Computed values

| Crystal | Symmetry | Case | Functional | Remark | Result |
|---|---|---|---|---|---|
| Mn2FeSn3 | Cmmm | - | r²SCAN+DMFT at 600 K with a fixed double counting, paramagnetic | - | band gap of the paramagnetic state from DMFT 0.0 eV; largest equal-time local moment ⟨m_z²⟩^(1/2) from dynamical mean-field theory (DMFT) 3.12 μ_B; largest long-time local moment (z component, paramagnetic DMFT) 2.77 μ_B |
| Ga2GeO5 | Cmcm, orthorhombic | Fe_Ga defect | r²SCAN with HSE06 band edges | further charges may be stable | luminescence band width at 300 K for capture of an electron by the defect with charge +1 0.76 eV |